DFT results

We ran GGA-PBE on beryllium tungsten nitride (BeWN2) in R3m and found that its magnetic moment is 0.0 Bohr magnetons per atom.

We ran r2SCAN meta-GGA on YPdCu4 in P-6m2 and found that its volumetric mass density is 8.20 g/cc, its ΔE vs. competing phases is 30 meV atom⁻¹, its crystal binding energy relative to isolated atoms is 4.29 eV per atom and its N(EF) is 0.54 per eV per atom.

We ran GGA-PBEsol on cubic barium dichloride (at 2 GPa) and found that its hole effective mass mh* harmonically averaged over directions is 1.054 m₀.

We ran GGA-PBEsol on ordered In0.5Al0.5N in R-3m ((0001) in-plane biaxial strain of +2%) and found that its arithmetic mean of the Voigt and Reuss shear moduli is 117.9 GPa, its Hill-averaged Young's modulus is 292.0 GPa, its elastic stiffness constant C11 is 350.9 GPa, its elastic stiffness constant C12 is 114.7 GPa and its elastic stiffness constant C13 is 80.75 GPa.

When Ca7Mg intermetallic in Fm-3m is calculated with r2SCAN meta-GGA, the volumetric mass density is 1.57 g/cc, the ΔE vs. competing phases is 47 meV atom⁻¹, the crystal binding energy relative to isolated atoms is 2.01 eV per atom and the N(EF) is 1.16 per eV per atom.

We ran r2SCAN meta-GGA on scandium iridium carbide (Sc2IrC2) in I4/mmm and found that its calculated band gap is 0.0 eV.

We ran r²SCAN+U on Ba2VO4 in I4/mmm and found that its ferromagnetic stabilization energy relative to the lowest competing magnetic order is -52 meV per magnetic atom.

We ran PET-OMat, quasi-harmonic to first order (on a structure that the potential relaxed and DFT didn't) on thorium platinum germanide (Th2PtGe2) in P63mc and found that its MLIP-predicted CLTE at T = 300 K, averaged over the three axes is 8.1 ppm/°C, its average linear CTE (300–1000 K, MLIP) is 8.3 ppm/°C, its αa(300 K) from a machine-learned interatomic potential is 8.8 ppm/°C, its coefficient of thermal expansion in the b direction at 300 K calculated with a machine learning interatomic potential is 8.8 ppm/°C and its axial thermal expansivity (1/c)(dc/dT) at 300 K from an ML potential is 6.6 ppm/°C.